## CsKBi$_{2}$O$_{4}$ in No. 5
LDA results
unit cell volume: 330.0 Å³
number of atoms in the cell: 16

## Zn6Te5S in Cm
HSE06+D3(BJ) results
unit cell volume (Z = 2): 609.7 Å³
volume per atom: 25.40 Å³

## VGeO$_{4}$ in No. 82
HISS results
unit cell volume (Z = 2): 222.7 Å³

## Ba$_{6}$SnO$_{8}$ in No. 225
N12 results
unit cell volume (60 atoms): 1225 Å³